According to r²SCAN, quasi-harmonic to first order, at constant pressure, with the electrons' part, if any, Sc2CuGa8 (P4/mmm) has a r2SCAN isobaric heat capacity at 300 K of 273 J/(mol K).
At the r²SCAN, quasi-harmonic to first order, at constant pressure, with the electrons' part, if any level, Pt$_{2}$Sc$_{2}$O$_{7}$ (Fd$\bar{3}$m, #227) shows a r2SCAN isobaric heat capacity at 300 K of 204 J/(mol K).
According to r²SCAN, quasi-harmonic to first order, at constant pressure, with the electrons' part, if any, MgHf$_{3}$N$_{4}$ (R$\bar{3}$m, #166) has a r2SCAN isobaric heat capacity at 300 K of 160.8 J/(mol K).
Experiment gives MoC (phase not stated) a heat capacity of 30.7 J/(mol K) (298 K). According to r²SCAN, quasi-harmonic to first order, at constant pressure, with the electrons' part, if any, gamma-molybdenum monocarbide (MoC) (P$\bar{6}$m2, #187) has a r2SCAN isobaric heat capacity at 300 K of 35.4 J/(mol K).
According to r²SCAN, quasi-harmonic to first order, at constant pressure, with the electrons' part, if any, ZnPdO2 (P42/mmc) has a r2SCAN isobaric heat capacity at 300 K of 78.8 J/(mol K).
According to r²SCAN, quasi-harmonic to first order, at constant pressure, with the electrons' part, if any, Ti$_{2}$Pt (Fd$\bar{3}$m, #227) has a r2SCAN isobaric heat capacity at 300 K of 72.9 J/(mol K).
At the r²SCAN, quasi-harmonic to first order, at constant pressure, with the electrons' part, if any level, thiogallate-type cadmium aluminum sulfide (CdAl2S4) shows a r2SCAN isobaric heat capacity at 300 K of 150.5 J/(mol K).
According to r²SCAN, quasi-harmonic to first order, at constant pressure, with the electrons' part, if any, NiP (nickel monophosphide) (Fm$\bar{3}$m, #225) has a r2SCAN isobaric heat capacity at 300 K of 44.4 J/(mol K).
At the r²SCAN, quasi-harmonic to first order, at constant pressure, with the electrons' part, if any level, ThRh5P2 (Immm) shows a r2SCAN isobaric heat capacity at 300 K of 189.6 J/(mol K).
In the lab, Cu0.5Ni0.5 (alloy, Fm-3m) shows a heat capacity of 24 J/(mol K) (nominal 50/50 alloy). According to r²SCAN, quasi-harmonic to first order, at constant pressure, with the electrons' part, if any, L11 NiCu has a r2SCAN isobaric heat capacity at 300 K of 48.4 J/(mol K).
At the r²SCAN, quasi-harmonic to first order, at constant pressure, with the electrons' part, if any level, Sr$_{2}$RuH$_{6}$ (Fm$\bar{3}$m, #225) shows a r2SCAN isobaric heat capacity at 300 K of 116.1 J/(mol K).
According to r²SCAN, quasi-harmonic to first order, at constant pressure, with the electrons' part, if any, Fe$_{2}$Ni$_{3}$ (I4/mmm, #139) has a r2SCAN isobaric heat capacity at 300 K of 119.5 J/(mol K).
At the r²SCAN, quasi-harmonic to first order, at constant pressure, with the electrons' part, if any level, L12 MnNi$_{3}$ shows a r2SCAN isobaric heat capacity at 300 K of 94.4 J/(mol K).
According to r²SCAN, quasi-harmonic to first order, at constant pressure, with the electrons' part, if any, Th$_{6}$Cd$_{23}$ (Fm$\bar{3}$m, #225) has a r2SCAN isobaric heat capacity at 300 K of 745 J/(mol K).
At the r²SCAN, quasi-harmonic to first order, at constant pressure, with the electrons' part, if any level, Nb$_{3}$Rh (Pm$\bar{3}$n, #223) shows a r2SCAN isobaric heat capacity at 300 K of 97.2 J/(mol K).
At the r²SCAN, quasi-harmonic to first order, at constant pressure, with the electrons' part, if any level, LaThCo$_{4}$B$_{4}$ (P4/mmm, #123) shows a r2SCAN isobaric heat capacity at 300 K of 200 J/(mol K).
According to r²SCAN, quasi-harmonic to first order, at constant pressure, with the electrons' part, if any, Y$_{2}$Ni$_{2}$Hg (Immm, #71) has a r2SCAN isobaric heat capacity at 300 K of 126.0 J/(mol K).
At the r²SCAN, quasi-harmonic to first order, at constant pressure, with the electrons' part, if any level, LaAsS (Pnma, #62) shows a r2SCAN isobaric heat capacity at 300 K of 72.0 J/(mol K).
At the r²SCAN, quasi-harmonic to first order, at constant pressure, with the electrons' part, if any level, WOs$_{3}$ (P6$_{3}$/mmc, #194) shows a r2SCAN isobaric heat capacity at 300 K of 98.0 J/(mol K).
Experiment gives AlF3 (α, R-3c) a heat capacity of 74.85 J/(mol K) (298 K). At the r²SCAN, quasi-harmonic to first order, at constant pressure, with the electrons' part, if any level, AlF$_{3}$ (aluminium trifluoride) (Cmcm, #63) shows a r2SCAN isobaric heat capacity at 300 K of 74.8 J/(mol K).
According to r²SCAN, quasi-harmonic to first order, at constant pressure, with the electrons' part, if any, SrCa3O4 (Pm-3m) has a r2SCAN isobaric heat capacity at 300 K of 176.0 J/(mol K).
According to r²SCAN, quasi-harmonic to first order, at constant pressure, with the electrons' part, if any, Na$_{6}$MgCl$_{8}$ (Fm$\bar{3}$m, #225) has a r2SCAN isobaric heat capacity at 300 K of 372 J/(mol K).
According to r²SCAN, quasi-harmonic to first order, at constant pressure, with the electrons' part, if any, calcite-type AlBO3 (R-3c) has a r2SCAN isobaric heat capacity at 300 K of 70.0 J/(mol K).
At the r²SCAN, quasi-harmonic to first order, at constant pressure, with the electrons' part, if any level, Be2GeO4 (Pnma) shows a r2SCAN isobaric heat capacity at 300 K of 105.7 J/(mol K).
According to r²SCAN, quasi-harmonic to first order, at constant pressure, with the electrons' part, if any, Pd2Sn (Pnma) has a r2SCAN isobaric heat capacity at 300 K of 75.6 J/(mol K).
At the r²SCAN, quasi-harmonic to first order, at constant pressure, with the electrons' part, if any level, Y$_{4}$Ga$_{2}$O$_{9}$ (P2$_{1}$/c, #14) shows a r2SCAN isobaric heat capacity at 300 K of 297 J/(mol K).
According to r²SCAN, quasi-harmonic to first order, at constant pressure, with the electrons' part, if any, MgAl2Si2 (P-3m1) has a r2SCAN isobaric heat capacity at 300 K of 112.5 J/(mol K).
According to r²SCAN, quasi-harmonic to first order, at constant pressure, with the electrons' part, if any, SmAsO4 (I41/a) has a r2SCAN isobaric heat capacity at 300 K of 111.0 J/(mol K).
According to r²SCAN, quasi-harmonic to first order, at constant pressure, with the electrons' part, if any, Co7Ni2 (P-31m) has a r2SCAN isobaric heat capacity at 300 K of 217.8 J/(mol K).
According to r²SCAN, quasi-harmonic to first order, at constant pressure, with the electrons' part, if any, ThNi5 (P6/mmm) has a r2SCAN isobaric heat capacity at 300 K of 145.8 J/(mol K).
At the r²SCAN+rVV10, quasi-harmonic to first order, at constant pressure, with the electrons' part, if any level, KSn$_{4}$Se$_{8}$ (R$\bar{3}$m, #166) shows a r2SCAN isobaric heat capacity at 300 K of 318 J/(mol K).
At the r²SCAN+rVV10, quasi-harmonic to first order, at constant pressure, with the electrons' part, if any level, Tl$_{7}$Bi$_{5}$ (Cm, #8) shows a r2SCAN isobaric heat capacity at 300 K of 311 J/(mol K).